Simulation summary

Q: What does DFT-r2SCAN give for orthorhombic VCoB in Pmma?
A: The Fermi-level DOS projected onto V 3d orbitals (per eV per V atom) is 0.77, the Fermi-level DOS projected onto Co 3d orbitals (per eV per Co atom) is 0.33 and the Fermi-level DOS projected onto B 2p orbitals (per eV per B atom) is 0.087.

Task: estimate the DFT-r2SCAN result for orthorhombic NbNi$_{3}$Au$_{2}$ in Cmmm.
Answer: Fermi-level DOS projected onto Nb 4d orbitals (per eV per Nb atom) 0.82, Fermi-level DOS projected onto Ni 3d orbitals (per eV per Ni atom) 0.56 and Fermi-level DOS projected onto Au 5d orbitals (per eV per Au atom) 0.059

Q: What does DFT-r2SCAN give for orthorhombic Mg$_{2}$Rh in Cmcm?
A: The Fermi-level DOS projected onto Rh 4d orbitals (per eV per Rh atom) is 0.23.

Task: estimate the DFT-r2SCAN result for monoclinic WNbCe₂N₆ in P2₁/c, No. 14.
Answer: Fermi-level DOS projected onto Ce 5d orbitals (per eV per Ce atom) 0.049, Fermi-level DOS projected onto Ce 4f orbitals (per eV per Ce atom) 1.44, Fermi-level DOS projected onto Nb 4d orbitals (per eV per Nb atom) 0.41, Fermi-level DOS projected onto W 5d orbitals (per eV per W atom) 0.50 and Fermi-level DOS projected onto N 2p orbitals (per eV per N atom) 0.058

Task: estimate the DFT-r2SCAN result for hexagonal LaAgIn in P$\bar{6}$m2.
Answer: Fermi-level DOS projected onto La 5d orbitals (per eV per La atom) 0.93, Fermi-level DOS projected onto La 4f orbitals (per eV per La atom) 0.084, Fermi-level DOS projected onto Ag 4d orbitals (per eV per Ag atom) 0.056, Fermi-level DOS projected onto In 5s orbitals (per eV per In atom) 0.019 and Fermi-level DOS projected onto In 5p orbitals (per eV per In atom) 0.52

Task: estimate the r²SCAN+rVV10 result for monoclinic Li$_{3}$CeTh$_{2}$Te$_{6}$ in C2/m.
Answer: Fermi-level DOS projected onto Ce 5d orbitals (per eV per Ce atom) 1.06, Fermi-level DOS projected onto Ce 4f orbitals (per eV per Ce atom) 2.08, Fermi-level DOS projected onto Th 6d orbitals (per eV per Th atom) 1.54, Fermi-level DOS projected onto Th 5f orbitals (per eV per Th atom) 0.36, Fermi-level DOS projected onto Te 5s orbitals (per eV per Te atom) 0.005 and Fermi-level DOS projected onto Te 5p orbitals (per eV per Te atom) 0.11

Task: estimate the DFT-r2SCAN result for hexagonal Cr$_{2}$As in P$\bar{6}$2m.
Answer: Fermi-level DOS projected onto Cr 3d orbitals (per eV per Cr atom) 0.47, Fermi-level DOS projected onto As 4s orbitals (per eV per As atom) 0.031 and Fermi-level DOS projected onto As 4p orbitals (per eV per As atom) 0.15

Task: estimate the DFT-r2SCAN result for orthorhombic V$_{2}$MnAl in Immm.
Answer: Fermi-level DOS projected onto V 3d orbitals (per eV per V atom) 1.12, Fermi-level DOS projected onto Mn 3d orbitals (per eV per Mn atom) 0.47 and Fermi-level DOS projected onto Al 3p orbitals (per eV per Al atom) 0.24

Task: estimate the DFT-r2SCAN result for rhombohedral La$_{6}$RhIr$_{2}$Pd in R3.
Answer: Fermi-level DOS projected onto La 5d orbitals (per eV per La atom) 0.69, Fermi-level DOS projected onto La 4f orbitals (per eV per La atom) 0.074, Fermi-level DOS projected onto Rh 4d orbitals (per eV per Rh atom) 0.15, Fermi-level DOS projected onto Ir 5d orbitals (per eV per Ir atom) 0.14 and Fermi-level DOS projected onto Pd 4d orbitals (per eV per Pd atom) 0.093

Task: estimate the DFT-r2SCAN result for cubic RhSnBi in F$\bar{4}$3m.
Answer: Fermi-level DOS projected onto Rh 4d orbitals (per eV per Rh atom) 0.55, Fermi-level DOS projected onto Sn 5s orbitals (per eV per Sn atom) 0.15, Fermi-level DOS projected onto Sn 5p orbitals (per eV per Sn atom) 0.44, Fermi-level DOS projected onto Bi 6s orbitals (per eV per Bi atom) 0.10 and Fermi-level DOS projected onto Bi 6p orbitals (per eV per Bi atom) 0.41

Task: estimate the DFT-r2SCAN result for hexagonal Y$_{3}$Hf$_{3}$Rh$_{9}$Si$_{2}$ in P$\bar{6}$2m.
Answer: Fermi-level DOS projected onto Y 4d orbitals (per eV per Y atom) 0.20, Fermi-level DOS projected onto Hf 5d orbitals (per eV per Hf atom) 0.18, Fermi-level DOS projected onto Rh 4d orbitals (per eV per Rh atom) 0.19 and Fermi-level DOS projected onto Si 3p orbitals (per eV per Si atom) 0.17

Task: estimate the DFT-r2SCAN result for tetragonal Mg$_{2}$CoGa$_{8}$ in P4/mmm.
Answer: Fermi-level DOS projected onto Co 3d orbitals (per eV per Co atom) 0.72, Fermi-level DOS projected onto Ga 4s orbitals (per eV per Ga atom) 0.094 and Fermi-level DOS projected onto Ga 4p orbitals (per eV per Ga atom) 0.25

Task: estimate the DFT-r2SCAN result for tetragonal La$_{4}$Ga$_{2}$N in I4/mmm.
Answer: Fermi-level DOS projected onto La 5d orbitals (per eV per La atom) 0.54, Fermi-level DOS projected onto La 4f orbitals (per eV per La atom) 0.072, Fermi-level DOS projected onto Ga 4s orbitals (per eV per Ga atom) 0.008, Fermi-level DOS projected onto Ga 4p orbitals (per eV per Ga atom) 0.76 and Fermi-level DOS projected onto N 2p orbitals (per eV per N atom) 0.034

Task: estimate the DFT-r2SCAN result for SrRhAl4Si2 in P4/mmm.
Answer: Fermi-level DOS projected onto Sr 4d orbitals (per eV per Sr atom) 0.15, Fermi-level DOS projected onto Rh 4d orbitals (per eV per Rh atom) 0.11, Fermi-level DOS projected onto Al 3p orbitals (per eV per Al atom) 0.19 and Fermi-level DOS projected onto Si 3p orbitals (per eV per Si atom) 0.15

Task: estimate the DFT-r2SCAN result for sillenite-type Bi$_{12}$AlO$_{20}$.
Answer: Fermi-level DOS projected onto Bi 6s orbitals (per eV per Bi atom) 0.16, Fermi-level DOS projected onto Bi 6p orbitals (per eV per Bi atom) 0.060, Fermi-level DOS projected onto Al 3p orbitals (per eV per Al atom) 0.017 and Fermi-level DOS projected onto O 2p orbitals (per eV per O atom) 0.49

Task: estimate the DFT-r2SCAN result for IrInGe in Pnma.
Answer: Fermi-level DOS projected onto Ir 5d orbitals (per eV per Ir atom) 0.50, Fermi-level DOS projected onto In 5s orbitals (per eV per In atom) 0.11, Fermi-level DOS projected onto In 5p orbitals (per eV per In atom) 0.20, Fermi-level DOS projected onto Ge 4s orbitals (per eV per Ge atom) 0.11 and Fermi-level DOS projected onto Ge 4p orbitals (per eV per Ge atom) 0.23

Q: What does DFT-r2SCAN give for tetragonal Y$_{2}$ScAg$_{3}$ in P4/mmm?
A: The Fermi-level DOS projected onto Y 4d orbitals (per eV per Y atom) is 0.78, the Fermi-level DOS projected onto Sc 3d orbitals (per eV per Sc atom) is 0.89 and the Fermi-level DOS projected onto Ag 4d orbitals (per eV per Ag atom) is 0.057.

Task: estimate the DFT-r2SCAN result for Nb9Mo in P21/m.
Answer: Fermi-level DOS projected onto Nb 4d orbitals (per eV per Nb atom) 1.12 and Fermi-level DOS projected onto Mo 4d orbitals (per eV per Mo atom) 0.75

Q: What does DFT-r2SCAN give for rhombohedral K$_{7}$N$_{12}$Cl in R$\bar{3}$?
A: The Fermi-level DOS projected onto N 2p orbitals (per eV per N atom) is 0.61 and the Fermi-level DOS projected onto Cl 3p orbitals (per eV per Cl atom) is 0.005.

Task: estimate the DFT-r2SCAN result for tetragonal Y$_{2}$Co$_{14}$B in P4$_{2}$/mnm.
Answer: Fermi-level DOS projected onto Y 4d orbitals (per eV per Y atom) 0.44, Fermi-level DOS projected onto Co 3d orbitals (per eV per Co atom) 0.83 and Fermi-level DOS projected onto B 2p orbitals (per eV per B atom) 0.26

Task: estimate the DFT-r2SCAN result for tetragonal CaFeIrP$_{2}$ in I$\bar{4}$m2.
Answer: Fermi-level DOS projected onto Ca 3d orbitals (per eV per Ca atom) 0.26, Fermi-level DOS projected onto Fe 3d orbitals (per eV per Fe atom) 1.25, Fermi-level DOS projected onto Ir 5d orbitals (per eV per Ir atom) 0.53 and Fermi-level DOS projected onto P 3p orbitals (per eV per P atom) 0.21

Q: What does DFT-r2SCAN give for tetragonal TiNbRhIr in I$\bar{4}$m2?
A: The Fermi-level DOS projected onto Ti 3d orbitals (per eV per Ti atom) is 1.31, the Fermi-level DOS projected onto Nb 4d orbitals (per eV per Nb atom) is 1.01, the Fermi-level DOS projected onto Rh 4d orbitals (per eV per Rh atom) is 0.56 and the Fermi-level DOS projected onto Ir 5d orbitals (per eV per Ir atom) is 0.34.

Task: estimate the DFT-r2SCAN result for tetragonal V$_{2}$Co$_{9}$Al in P4/mmm.
Answer: Fermi-level DOS projected onto V 3d orbitals (per eV per V atom) 0.36, Fermi-level DOS projected onto Co 3d orbitals (per eV per Co atom) 0.98 and Fermi-level DOS projected onto Al 3p orbitals (per eV per Al atom) 0.20

Task: estimate the DFT-r2SCAN result for monoclinic Hf$_{2}$Ta$_{3}$Ga$_{4}$ in P2$_{1}$/c.
Answer: Fermi-level DOS projected onto Hf 5d orbitals (per eV per Hf atom) 0.67, Fermi-level DOS projected onto Ta 5d orbitals (per eV per Ta atom) 0.77, Fermi-level DOS projected onto Ga 4s orbitals (per eV per Ga atom) 0.009 and Fermi-level DOS projected onto Ga 4p orbitals (per eV per Ga atom) 0.12

Q: What does DFT-r2SCAN give for hexagonal Y$_{5}$Sn$_{3}$Se in P6$_{3}$/mcm?
A: The Fermi-level DOS projected onto Y 4d orbitals (per eV per Y atom) is 0.82, the Fermi-level DOS projected onto Sn 5s orbitals (per eV per Sn atom) is 0.006, the Fermi-level DOS projected onto Sn 5p orbitals (per eV per Sn atom) is 0.064 and the Fermi-level DOS projected onto Se 4p orbitals (per eV per Se atom) is 0.050.

Task: estimate the r²SCAN+rVV10 result for orthorhombic BaSr$_{3}$Pd in Cmmm.
Answer: Fermi-level DOS projected onto Ba 5d orbitals (per eV per Ba atom) 0.81, Fermi-level DOS projected onto Sr 4d orbitals (per eV per Sr atom) 0.52 and Fermi-level DOS projected onto Pd 4d orbitals (per eV per Pd atom) 0.037

Q: What does DFT-r2SCAN give for orthorhombic CaScGa$_{3}$ in Cmcm?
A: The Fermi-level DOS projected onto Ca 3d orbitals (per eV per Ca atom) is 0.37, the Fermi-level DOS projected onto Sc 3d orbitals (per eV per Sc atom) is 1.15, the Fermi-level DOS projected onto Ga 4s orbitals (per eV per Ga atom) is 0.024 and the Fermi-level DOS projected onto Ga 4p orbitals (per eV per Ga atom) is 0.34.

Q: What does DFT-r2SCAN give for SrLaZn2 in P4/mmm?
A: The Fermi-level DOS projected onto Sr 4d orbitals (per eV per Sr atom) is 0.61, the Fermi-level DOS projected onto La 5d orbitals (per eV per La atom) is 1.02, the Fermi-level DOS projected onto La 4f orbitals (per eV per La atom) is 0.15 and the Fermi-level DOS projected onto Zn 3d orbitals (per eV per Zn atom) is 0.008.

Task: estimate the DFT-r2SCAN result for tetragonal TiNi$_{12}$Ga$_{3}$ in P4/mmm.
Answer: Fermi-level DOS projected onto Ti 3d orbitals (per eV per Ti atom) 0.24, Fermi-level DOS projected onto Ni 3d orbitals (per eV per Ni atom) 0.68, Fermi-level DOS projected onto Ga 4s orbitals (per eV per Ga atom) 0.065 and Fermi-level DOS projected onto Ga 4p orbitals (per eV per Ga atom) 0.12

Task: estimate the DFT-r2SCAN result for tetragonal ordered YIn$_{0.8}$Ga$_{0.2}$ in P4/mmm.
Answer: Fermi-level DOS projected onto Y 4d orbitals (per eV per Y atom) 0.59, Fermi-level DOS projected onto In 5s orbitals (per eV per In atom) 0.053, Fermi-level DOS projected onto In 5p orbitals (per eV per In atom) 0.18, Fermi-level DOS projected onto Ga 4s orbitals (per eV per Ga atom) 0.080 and Fermi-level DOS projected onto Ga 4p orbitals (per eV per Ga atom) 0.23

Task: estimate the DFT-r2SCAN result for SrPt6B4 in P-3m1.
Answer: Fermi-level DOS projected onto Sr 4d orbitals (per eV per Sr atom) 0.053, Fermi-level DOS projected onto Pt 5d orbitals (per eV per Pt atom) 0.25 and Fermi-level DOS projected onto B 2p orbitals (per eV per B atom) 0.25

Task: estimate the DFT-r2SCAN result for tetragonal Y$_{2}$Ir$_{4}$AlSi$_{3}$ in P$\bar{4}$m2.
Answer: Fermi-level DOS projected onto Y 4d orbitals (per eV per Y atom) 0.81, Fermi-level DOS projected onto Ir 5d orbitals (per eV per Ir atom) 0.45, Fermi-level DOS projected onto Al 3p orbitals (per eV per Al atom) 0.51 and Fermi-level DOS projected onto Si 3p orbitals (per eV per Si atom) 0.42